Computed values

crystal	symmetry	case	functional	result
ScSiTe₃	No. 162	-	HSE06 + SOC	σ/τ (undoped, 600 K) 0.00061 ×10¹⁸ per Ω m s; σ/τ (undoped, 900 K) 0.026 ×10¹⁸ per Ω m s
In2(BF4)F	Cm	-	r2SCAN+rVV10 and r2SCAN	C46 0.6 GPa
Hf₃NbFe₈	No. 160	-	r2SCAN + SOC	MCA energy 0.038 meV per magnetic atom; magnetic hardness parameter κ 0.60; theoretical limit of the magnetic energy product (BH)_max 202 kJ/m³; spin magnetization 1.01 T
Ca₂PbHfO₆	No. 14	-	r2SCAN shifted to the HSE06 gap	long-wavelength index of refraction 2.04; ion-clamped dielectric constant 4.18; index of refraction at 589 nm 2.10; zero-frequency electronic birefringence Δn(0) 0.020; double refraction for 589 nm light 0.022; Abbe value 25
Sc₄SiAsTe₂	No. 10	-	r²SCAN	volume 23 Å³/atom
Ca5Ga19Si	I4	(211) surface	r²SCAN	surface formation energy 0.7 J/m2
LaSeS	No. 129	-	r²SCAN	worst-axis resistivity scaling figure of merit ρ0 × λ 738 ×10⁻¹⁶ Ω m²
FeRhPd₂	No. 99	-	r²SCAN	volume scaling exponent of the magnetic moment 0.39; bulk modulus (K) 184 GPa